DFT results

Compound & Symmetry & observed & Functional & Result \\
\hline
SrMg9Al3 & C2/m & - & DFT-PBEsol & G-modulus 26 GPa; elastic modulus (E) 65 GPa \\
Gd2GeO5 & C2/c & Gd2GeO5 (P21/c): density = 7.07 g/cm³ & DFT-r2SCAN & G-modulus 49.4 GPa; elastic modulus (E) 121 GPa; Poisson's coefficient ν 0.23; ρ 6.63 g cm⁻³; modulus of hydrostatic compression 70.7 GPa; elastic anisotropy (universal index) 0.93 \\
Hf$_4$MoIr$_3$ & I4/mmm & - & DFT-r2SCAN & G-modulus 90.2 GPa; elastic modulus (E) 237 GPa; Poisson's coefficient ν 0.31; ρ 16.5 g cm⁻³; modulus of hydrostatic compression 212 GPa; elastic anisotropy (universal index) 0.13 \\
rock-salt GaN & Fm-3m & GaN (P63mc): Young's modulus = 294 GPa; GaN (wurtzite, P63mc): shear modulus = 121 GPa (single crystal, indentation) & DFT-r2SCAN & G-modulus 163 GPa; elastic modulus (E) 400 GPa \\